Q: What does PBE give for trigonal PdPtBiI [No. 156]?
A: The volume of the unit cell is 95.81 Å³, the number of atoms in the cell is 4 and the volume per atom is 23.95 Å³.

Q: What does HSE06+D3(BJ) give for orthorhombic elemental sulfur [No. 20]?
A: The volume of the unit cell (8 atoms) is 193.7 Å³ and the volume per atom is 24.21 Å³.

Q: What does r2SCAN+rVV10 give for monoclinic Y₃In₂Te₆ [No. 12]?
A: The unit cell volume is 745.6 Å³, the number of formula units Z is 2 and the volume per atom is 33.89 Å³.

Q: What does MACE-MPA-0 (machine-learned potential) give for lanarkite (Pb₂SO₅)?
A: The cell volume (32 atoms) is 537.0 Å³ and the volume per atom is 16.78 Å³.

Task: estimate the PBEsol result for tetragonal Ti₂CuZnSi₄ [No. 115].
Answer: conventional cell volume (Z = 1) 108.6 Å³ and volume per atom 13.58 Å³

Task: estimate the PET-OMat-S (machine-learned potential) result for rhombohedral Co₃Sn₂S₂ [No. 166].
Answer: volume of the conventional unit cell (hexagonal axes) 330.9 Å³ and number of atoms in the cell 21

Q: What does MACE-MPA-0 (machine-learned potential) give for W3Mo [P42/mmc]?
A: The conventional cell volume is 129.5 Å³ and the number of formula units Z is 2.

Task: estimate the r2SCAN+U result for rhombohedral CaNiF₆ [No. 148].
Answer: unit cell volume (hexagonal axes) 263.8 Å³ and number of atoms in the cell 24

Q: What does r2SCAN give for tetragonal CaMg₈Ir₄ [No. 139]?
A: The cell volume is 475.5 Å³ and the number of formula units Z is 2.

Q: What does PET-OMat-S (machine-learned potential) give for trigonal GaSc₂H₉ [No. 164]?
A: The volume of the conventional unit cell is 158.3 Å³, the number of atoms in the cell is 12 and the volume per atom is 13.19 Å³.

Q: What does HSE06 give for tetragonal CoRh₂Pt [No. 119] (remark: doubtful)?
A: The unit cell volume (Z = 2) is 111.6 Å³.

Task: estimate the r2SCAN result for Ti3AlC [Pm-3m].
Answer: volume of the conventional unit cell 72.53 Å³ and number of atoms in the cell 5

Q: What does PBEsol give for tetragonal HfZrB₂ [No. 123]?
A: The volume of the conventional unit cell (4 atoms) is 56.22 Å³ and the volume per atom is 14.05 Å³.

Task: estimate the PBEsol result for NpCo2 [R-3m].
Answer: cell volume V (hexagonal axes) 233.9 Å³ and number of atoms in the cell 18

Task: estimate the r2SCAN result for double perovskite Cs₂KInF₆.
Answer: volume of the unit cell 794.8 Å³, number of formula units Z 4 and volume per atom 19.87 Å³

Q: What does r2SCAN give for trigonal CsCe(SeO₄)₂ [No. 147]?
A: The unit cell volume (12 atoms) is 243.2 Å³.

Task: estimate the HSE06 result for monoclinic Cd₂Zn₂STe₂Se [No. 6].
Answer: cell volume 224.2 Å³ and number of formula units Z 1

Q: What does r2SCAN give for Ru4CoNi3Al8 [I4/mmm]?
A: The cell volume is 398.7 Å³, the number of atoms in the cell is 32 and the volume per atom is 12.46 Å³.

Task: estimate the r2SCAN result for cubic AlTi₇N₈ [No. 225].
Answer: volume of the conventional unit cell (64 atoms) 598.4 Å³

Q: What does r2SCAN+rVV10 give for orthorhombic AgAl₄Se₇ [No. 31]?
A: The cell volume is 662.6 Å³ and the number of atoms in the cell is 24.

Q: What does EAM (force field) give for ZrNi2 [Fd-3m]?
A: The unit cell volume is 321.8 Å³ and the number of formula units Z is 8.

Task: estimate the r2SCAN result for S-phase MgCuAl₂.
Answer: unit-cell volume (Z = 4) 259.4 Å³ and volume per atom 16.21 Å³

Q: What does SG4 give for cubic TiVMoRu [No. 216]?
A: The volume of the unit cell (Z = 4) is 225.1 Å³.

Task: estimate the r2SCAN result for orthorhombic LaMg₂Ga₄ [No. 71].
Answer: unit cell volume (14 atoms) 305.9 Å³